Simulation summary

Formula, Space group, System, Functional, Remark, Result
AuAlTe2, Ibam, "interstitial H, in the growth that favours it most", r2SCAN+rVV10 with HSE06 band edges, -, formation energy with Fermi level at valence band top (charge +1) 0.59 eV; formation energy with Fermi level at valence band top (charge 0) 1.60 eV; formation energy with Fermi level at valence band top (charge -1) 3.04 eV
VAu₂, Immm, -, r2SCAN, -, bulk modulus 142 GPa
Mo₂CrGa, Ama2, -, r2SCAN, -, Neel temperature 428 K; mean field temperature 570 K
Ca2Fe2Ge2C, C2/m, -, r2SCAN, -, nearest neighbours (Fe–C) 1.79 Å; nearest neighbours (Fe–Ge) 2.42 Å; nearest neighbours (Ca–C) 2.65 Å
NaAuO₂, Cmcm, +1% uniaxial strain along [010], PBEsol, -, calculated band gap 1.03 eV
CuSe₂, P6₃/mmc, -, r2SCAN, -, lattice constant a 3.838 Å; lattice constant c 9.744 Å; density 5.918 g/cm³; mean distance to the nearest neighbour 2.421 Å; shortest distance between two atoms 2.358 Å
Ti₂Fe₂Ir₂ZnAl, P4̄m2, -, r2SCAN, -, bulk modulus 191 GPa
Sr₃VSe₅, Pnma, -, r2SCAN+D4, -, shear modulus 17 GPa; Young's modulus 45 GPa
TiCo3, Fm-3m, -, RPA@PBEsol, doubtful: it includes the strain energy of another functional's geometry, formation energy -0.11 eV per atom
SrCu2GaF8, P-1, -, r2SCAN, -, shear modulus 17.7 GPa; Young's modulus 47.1 GPa; Poisson ratio 0.33; density 4.53 g/cm³; hydrostatic bulk modulus 41.5 GPa; universal anisotropy index 4.6
WPdB, Cmcm, -, r2SCAN, -, unscreened plasma energy of free electrons 5.15 eV; least unscreened plasma energy over polarisations 3.77 eV; lowest plasmon 21.84 eV; sunlight absorbed by an opaque piece 39 %; daylight through a 10 nm film 16 %; width of hyperbolic range 0.00 eV
bcc Mo (110) on top of TiSi₂ (001) [Fddd], -, -, r2SCAN+rVV10, -, work of separation 4.67 J/m²; shortest distance across 2.43 Å; contact potential 0.98 eV